Calculated properties

| Compound | Space group | Case | Theory | Result | experiment |
|---|---|---|---|---|---|
| YAu2Al | Fm-3m | - | LDA | lowest zone-center optical phonon frequency (negative if imaginary) 68.48 cm^-1 | - |
| I1 Li6 O5 P1 | No. 216 | - | PBEsol | lowest zone-center optical phonon frequency (negative if imaginary) 120.9 cm^-1; ⟨ε∞⟩ 3.169; directionally averaged long-wavelength refractive index 1.780; signed birefringence (nε − nω) 0.000 | - |
| InGaAlAs3 | C2221 | - | MACE-MPA-0 (machine-learned potential) | lowest zone-center optical phonon frequency (negative if imaginary) 59.46 cm^-1 | - |
| alpha-Si₃N₄ | No. 159 | - | r²SCAN | lowest zone-center optical phonon frequency (negative if imaginary) 203.3 cm^-1; ⟨ε∞⟩ 4.016; directionally averaged long-wavelength refractive index 2.004; signed birefringence (nε − nω) -0.013 | refractive index = 2.1 (α, single crystal); Si3N4 (amorphous): electronic permittivity = 4.2 |
| Ag5 Pt7 | No. 12 | - | PBEsol | lowest zone-center optical phonon frequency (negative if imaginary) 68.83 cm^-1 | - |
| Au1 Ni1 Pb2 | No. 164 | -1.2% biaxial strain parallel to (101̄0) | HSE06 | lowest zone-center optical phonon frequency (negative if imaginary) 75.73 cm^-1 | - |
| Al2 Ga2 In3 P7 | No. 44 | - | r²SCAN | lowest zone-center optical phonon frequency (negative if imaginary) 55.46 cm^-1 | - |